Computed values

Crystal & Symmetry & Case & Method & Remark & Result \\
\hline
3R-CuRhO2 & - & Dy on Cu's site, in the growth that favours it most & r2SCAN with HSE06 band edges & further charges may be stable & formation energy with Fermi level at valence band top (charge +2) 1.99 eV; formation energy with Fermi level at valence band top (charge +1) 3.99 eV; formation energy with Fermi level at valence band top (charge 0) 6.18 eV \\
2H-copper indium oxide & P6₃/mmc, hexagonal & In vacancy defect (v_In), in the growth that favours it most & r2SCAN with HSE06 band edges & further charges may be stable & formation energy with Fermi level at valence band top (charge -2) 6.14 eV; formation energy with Fermi level at valence band top (charge -3) 7.65 eV \\
In₃AlN₄ & Cm, monoclinic & Sn on the In site (Sn_In), site 2a at 0.49 0 0.49, in equilibrium with the phases into which the crystal would decompose & r2SCAN with HSE06 band edges & further charges may be stable; Its formation energy is below zero at every Fermi level, so either the crystal takes up this defect in bulk, or a competing phase that would limit it isn't listed & formation energy with Fermi level at valence band top (charge +1) -1.55 eV; formation energy with Fermi level at valence band top (charge 0) -0.15 eV \\
Cd5OS4 & I-4m2 & Cd vacancy, site 4e at 0 0 0.22, in the growth that favours it most & r2SCAN with HSE06 band edges & further charges may be stable & formation energy with Fermi level at valence band top (charge -2) 5.46 eV \\
LaMg₂NbN₄ & Pmn2₁, orthorhombic & Co on the Mg site (Co_Mg), in the growth that favours it most & r2SCAN with HSE06 band edges & - & formation energy with Fermi level at valence band top (charge +3) -0.31 eV; formation energy with Fermi level at valence band top (charge +2) -0.32 eV; formation energy with Fermi level at valence band top (charge +1) 0.35 eV; formation energy with Fermi level at valence band top (charge 0) 1.62 eV; formation energy with Fermi level at valence band top (charge -1) 4.25 eV; formation energy with Fermi level at valence band top (charge -2) 7.77 eV \\
Rb₃Pr₃P₄S₁₆ & P1̄, triclinic & Zr on the Pr site (Zr_Pr), site 2i at 0.27 0.98 0.53, in the growth that favours it most & r2SCAN+rVV10 with HSE06 band edges & - & formation energy with Fermi level at valence band top (charge +1) -1.17 eV; formation energy with Fermi level at valence band top (charge 0) 0.92 eV; formation energy with Fermi level at valence band top (charge -1) 3.99 eV \\
barium azide (Ba(N₃)₂) & P2₁/m, monoclinic & O on the N site (O_N), site 2e at 0.78 0.25 0.58, in equilibrium with the phases into which the crystal would decompose & r2SCAN with HSE06 band edges & further charges may be stable & formation energy with Fermi level at valence band top (charge +1) 0.89 eV; formation energy with Fermi level at valence band top (charge 0) 2.83 eV; formation energy with Fermi level at valence band top (charge -1) 5.61 eV \\
CaB₄S₇ & Pmn2₁, orthorhombic & S-on-B antisite defect (S_B), site 4b at 0.12 0.67 0.37, in the growth that favours it most & r2SCAN with HSE06 band edges & further charges may be stable & formation energy with Fermi level at valence band top (charge +3) 0.84 eV; formation energy with Fermi level at valence band top (charge +2) 1.29 eV; formation energy with Fermi level at valence band top (charge +1) 1.97 eV; formation energy with Fermi level at valence band top (charge 0) 3.31 eV; formation energy with Fermi level at valence band top (charge -1) 4.95 eV; formation energy with Fermi level at valence band top (charge -2) 7.95 eV \\
ZrO2 & P42/nmc & interstitial O, in the growth that favours it most & r2SCAN with HSE06 band edges & - & formation energy with Fermi level at valence band top (charge -2) 7.90 eV \\
gurimite (barium orthovanadate) & - & O vacancy defect (Va_O), site 6c at 0 0 0.33, in the growth that favours it most & r2SCAN with HSE06 band edges & further charges may be stable & formation energy with Fermi level at valence band top (charge +2) -6.25 eV; formation energy with Fermi level at valence band top (charge +1) -2.95 eV; formation energy with Fermi level at valence band top (charge 0) 0.80 eV \\
scheelite-type zirconium silicate & - & P on the Si site (P_Si), in the growth that favours it most & r2SCAN with HSE06 band edges & further charges may be stable & formation energy with Fermi level at valence band top (charge +1) -3.22 eV; formation energy with Fermi level at valence band top (charge 0) 1.67 eV; formation energy with Fermi level at valence band top (charge -1) 8.02 eV \\
Ge₅Si₁₁ & Cm, monoclinic & As on the Ge site (As_Ge), site 2a at 0.87 0 0.06, in the growth that favours it most & r2SCAN with HSE06 band edges & - & formation energy with Fermi level at valence band top (charge +1) -0.07 eV; formation energy with Fermi level at valence band top (charge 0) 0.95 eV \\
MgGa₂GeN₄ & I4̄2m, tetragonal & Si on the Ga site (Si_Ga), in the growth that favours it most & r2SCAN with HSE06 band edges & - & formation energy with Fermi level at valence band top (charge +1) -1.26 eV; formation energy with Fermi level at valence band top (charge 0) 2.13 eV \\
ilmenite-type magnesium metagermanate & R3̄, rhombohedral & Sb on the Ge site (Sb_Ge), in the growth that favours it most & r2SCAN with HSE06 band edges & - & formation energy with Fermi level at valence band top (charge +1) -2.79 eV; formation energy with Fermi level at valence band top (charge -1) 7.44 eV \\
Li₄CaB₁₀O₁₆(OH)₄ & Pnc2, orthorhombic & Li-on-Ca antisite defect (Li_Ca), in the growth that favours it most & r2SCAN with HSE06 band edges & further charges may be stable & formation energy with Fermi level at valence band top (charge 0) 1.33 eV; formation energy with Fermi level at valence band top (charge -1) 3.30 eV \\
CdSnAsP & I2₁2₁2₁, orthorhombic & Al on the Sn site (Al_Sn), in the growth that favours it most & r2SCAN+rVV10 with HSE06 band edges & - & formation energy with Fermi level at valence band top (charge +1) 1.39 eV; formation energy with Fermi level at valence band top (charge 0) 0.88 eV; formation energy with Fermi level at valence band top (charge -1) 0.91 eV \\
SrCuScSe₂S & Cmcm, orthorhombic & Mg on the Cu site (Mg_Cu), in the growth that favours it most & r2SCAN with HSE06 band edges & further charges may be stable & formation energy with Fermi level at valence band top (charge +1) -0.05 eV; formation energy with Fermi level at valence band top (charge 0) 1.54 eV \\
GeAsSe & C2/m, monoclinic & P on the Se site (P_Se), in the growth that favours it most & r2SCAN+rVV10 with HSE06 band edges & - & formation energy with Fermi level at valence band top (charge +1) 1.19 eV; formation energy with Fermi level at valence band top (charge 0) 0.85 eV; formation energy with Fermi level at valence band top (charge -1) 1.69 eV \\
cesium oxalate (Cs₂C₂O₄) & P2₁/c, monoclinic & N on the O site (N_O), site 4e at 0.23 0.05 0.33, in the growth that favours it most & r2SCAN with HSE06 band edges & - & formation energy with Fermi level at valence band top (charge +1) -0.18 eV; formation energy with Fermi level at valence band top (charge 0) 2.80 eV; formation energy with Fermi level at valence band top (charge -1) 5.93 eV \\
Cu₂P₇ & C2/m, monoclinic & S on the P site (S_P), site 8j at 0.12 0.34 0.17, in the growth that favours it most & r2SCAN with HSE06 band edges & - & formation energy with Fermi level at valence band top (charge +1) 0.63 eV; formation energy with Fermi level at valence band top (charge 0) 0.92 eV; formation energy with Fermi level at valence band top (charge -1) 1.86 eV \\
strontium gallate (SrGa₂O₄) & P2₁, monoclinic & native Ga interstitial (Gaᵢ), in the growth that favours it most & r2SCAN with HSE06 band edges & further charges may be stable & formation energy with Fermi level at valence band top (charge +3) -7.30 eV; formation energy with Fermi level at valence band top (charge +2) -4.25 eV; formation energy with Fermi level at valence band top (charge +1) -1.77 eV \\
Ti3W(PO4)6 & R3 & Cl on O's site, site 9b at 0.18 0.72 0.83, in the growth that favours it most & r2SCAN with HSE06 band edges & further charges may be stable & formation energy with Fermi level at valence band top (charge +1) -1.09 eV; formation energy with Fermi level at valence band top (charge 0) 1.80 eV \\
In₃AlSb₄ & I4̄2m, tetragonal & O on the Sb site (O_Sb), in the growth that favours it most & r2SCAN+rVV10 with HSE06 band edges & - & formation energy with Fermi level at valence band top (charge +1) 3.52 eV; formation energy with Fermi level at valence band top (charge 0) 4.11 eV; formation energy with Fermi level at valence band top (charge -1) 4.16 eV; formation energy with Fermi level at valence band top (charge -2) 5.35 eV; formation energy with Fermi level at valence band top (charge -3) 6.72 eV \\
BiInS₃ & P2₁/m, monoclinic & Co on the In site (Co_In), in the growth that favours it most & r2SCAN+rVV10 with HSE06 band edges & - & formation energy with Fermi level at valence band top (charge +3) 0.07 eV; formation energy with Fermi level at valence band top (charge +2) 0.21 eV; formation energy with Fermi level at valence band top (charge +1) 1.22 eV; formation energy with Fermi level at valence band top (charge 0) 1.00 eV; formation energy with Fermi level at valence band top (charge -1) 2.04 eV; formation energy with Fermi level at valence band top (charge -2) 3.85 eV \\